1. Rh2RuYC [No. 123]: r2SCAN meta-GGA lattice parameter a 4.161 Å, unit-cell parameter c 4.113 Å, density ρ 9.508 g/cc, average nearest-neighbor distance ⟨d_NN⟩ 2.240 Å
2. C8H5N4NaO4 [P-1], electrons: HSE06 + spin-orbit coupling (remark: The electrons are so heavy that they may hop rather than move in bands, which the calculation assumes) peak relaxation-time-normalized power factor at room temperature 4.5 ×10¹⁰ W/(m K² s), peak relaxation-time-normalized power factor at 600 K 5.9 ×10¹⁰ W/(m K² s), peak relaxation-time-normalized power factor at 900 K 5.5 ×10¹⁰ W/(m K² s)
3. C16H11N3 [No. 2]: r²SCAN+rVV10 44 component of the elastic stiffness tensor in Voigt notation 4.3 GPa, 55 component of the elastic stiffness tensor in Voigt notation 9.4 GPa, 66 component of the elastic stiffness tensor in Voigt notation 5.4 GPa, 14 component of the elastic stiffness tensor in Voigt notation -1.3 GPa, 15 component of the elastic stiffness tensor in Voigt notation -1.7 GPa, 16 component of the elastic stiffness tensor in Voigt notation 3.2 GPa
4. La3YRu2 [C2/m]: r2SCAN meta-GGA theoretical bandgap 0.00 eV